At the r2SCAN+rVV10 level, monoclinic GaInSe₃ (No. 9) shows an elastic constant (C44) of 13.2 GPa, an elastic constant (C55) of 20.9 GPa, an elastic constant (C66) of 19.4 GPa, an elastic constant (C15) of 9.2 GPa, an elastic constant (C25) of -6.5 GPa and an elastic constant (C35) of 4.3 GPa.
At the r2SCAN meta-GGA level, TiCuP (Pnma) shows an elastic constant (C44) of 76.1 GPa, an elastic constant (C55) of 80.0 GPa and an elastic constant (C66) of 117 GPa.
At the r2SCAN meta-GGA level, rhombohedral Sr₇ZrB₆O₁₈ (No. 148) shows an elastic constant (C11) of 87.5 GPa, an elastic constant (C12) of 18.3 GPa, an elastic constant (C13) of 19.9 GPa, an elastic constant (C33) of 106 GPa, an elastic constant (C44) of 43.6 GPa and an elastic constant (C14) of -8.1 GPa.
According to r2SCAN meta-GGA, YSbO4 (P-1) has an elastic constant (C11) of 317 GPa, an elastic constant (C12) of 97.5 GPa, an elastic constant (C13) of 111 GPa, an elastic constant (C22) of 311 GPa, an elastic constant (C23) of 85.5 GPa and an elastic constant (C33) of 257 GPa.